DFT results

## Sc₆AsSe₅ (space group C2/m, monoclinic)
anisotropic Eliashberg theory in r2SCAN results
anisotropic Migdal–Eliashberg critical temperature T_c calculated with r²SCAN: 0.5 K

## Hf2PSe2 (space group R-3m)
DFT (r2SCAN) results
a-axis plasma energy: 4.6 eV
Drude plasma energy ħω_p in the c direction: 1.1 eV

## CuScS₂ (space group P3m1, trigonal), Sc_Cu center
r2SCAN with HSE06 band edges results
remark: further charges may be stable
unpaired electron count at charge +2: 0.00
unpaired electron count at charge +1: 1

## CaAu₃ (space group Pmmn, orthorhombic)
DFT (r2SCAN) results
interband contribution to ε_2 at 3 eV: 5.7
interband contribution to ε_2 at 5 eV: 5.3

## Fe2NiCu (space group Pmmm)
DFT (r2SCAN) results
B_0: 180 GPa

## Ti2Pd on diamond(110)
r2SCAN with HSE06 band edges results
remark: this method failed its lab check
Φ_Bn: 4.27 eV
Φ_Bp: 1.02 eV

## LuV₂O₆ (space group P1̄, triclinic)
hybrid DFT (HSE06) results
magnitude of the largest V magnetic moment within atomic spheres: 0.72 μ_B

## CuMo6Se6 (space group C2/m)
r2SCAN+rVV10 results
average Bader volume per Cu atom: 13.6 Å3
average Bader volume per Mo atom: 14.5 Å3
average Bader volume per Se atom: 28.7 Å3

## silver gallium selenide (110) deposited on magnesium germanium phosphide (110)
r2SCAN+rVV10 with dielectric-dependent hybrid r2SCAN band edges results
remark: not checked against measurements
valence band step from MgGeP₂ to AgGaSe₂: 0.06 eV
conduction band step from MgGeP₂ to AgGaSe₂: -0.60 eV

## MgPdPt2O6 (space group Cmmm)
DFT (r2SCAN) results
computed smallest direct gap: 1.00 eV
computed E_g^SOC: 0.99 eV

## PbDyBi3Si3O13 (space group P63), temperature: 300
DFT (r2SCAN) results
lattice thermal conductivity along the c axis at 300 K (BTE, r2SCAN): 0.95 W/(m K)

## amorphous W71Zr29
DFT (r2SCAN) results
remark: a learned potential made the glass; some cells are partly ordered
c_v (harmonic, 500 K): 0.157 J g⁻¹ K⁻¹
c_v (harmonic, 600 K): 0.157 J g⁻¹ K⁻¹